Simulation summary

Task: estimate the HSE result for CaSeO₃ (R3̄, no. 148).
Answer: calculated min. direct gap 5.92 eV and calculated band gap including spin-orbit coupling 5.89 eV

Task: estimate the HSE result for TiRhSi (P6₃/mmc, no. 194).
Answer: lowest zone-centre optic mode frequency (negative when imaginary) 128.1 cm⁻¹

Q: What does r2SCAN+rVV10 give for amorphous Al73La27 oxynitride with 47% N (remark: a learned potential made the glass)?
A: The harmonic vibrational heat capacity per unit mass at 500 K is 0.629 J/(g K) and the harmonic vibrational heat capacity per unit mass at 600 K is 0.657 J/(g K).

Q: What does r²SCAN give for Mg3TiPt4 (P4/mmm)?
A: The ε_1 at 633 nm is -8.6 and the imaginary part of the dielectric function at 633 nm is 17.

Task: estimate the r²SCAN result for Ti₃FeAs₂ (P4̄m2, no. 115).
Answer: shear modulus μ 61 GPa and elastic modulus 160 GPa

Q: What does r2SCAN with spin–orbit coupling give for irarsite (IrAsS) (P213)?
A: The undoped conductivity σ divided by scattering time τ at 900 K is 0.00012 ×10¹⁸ per Ω m s.

Task: estimate the r²SCAN result for NaCaAsO₄ (Pnma, no. 62) (remark: without LO-TO splitting).
Answer: top zone-centre optical mode 884 cm⁻¹

Task: estimate the r²SCAN result for Zr(PO₄)F (C2/c, no. 15) (absolute temperature 300 K).
Answer: lattice thermal conductivity along the a axis within a single 100 nm grain 5.0 W m⁻¹ K⁻¹, single-grain lattice thermal conductivity κ_l (b axis, 100 nm grain) 1.4 W m⁻¹ K⁻¹ and lattice thermal conductivity along the c axis within a single 100 nm grain 4.8 W m⁻¹ K⁻¹

Q: What does r²SCAN give for MgAg₄ (I4/m, no. 87)?
A: The 400–700 nm absorption cross section per volume of a sphere in water in the small-particle limit is 36 μm²/μm³ and the 700–1350 nm absorption cross section per volume of a sphere in water in the small-particle limit is 0.58 μm²/μm³.

Task: estimate the r²SCAN result for Sr₂ZrTiO₆ (Fm3̄m, no. 225).
Answer: average Bader charge of Sr 1.64 e, average Bader charge of Zr 2.62 e, average Bader charge of Ti 2.37 e and average Bader charge of O -1.38 e

Q: What does r²SCAN give for MgSnF₄ (P1̄, no. 2)?
A: The cell volume per atom is 13.4 Å³/atom.

Task: estimate the HSE03 result for Te (Pm3̄m, no. 221).
Answer: calculated bandgap 0.00 eV
In experiments on Te (hexagonal), the band gap is 0.32 eV (300 K, direct).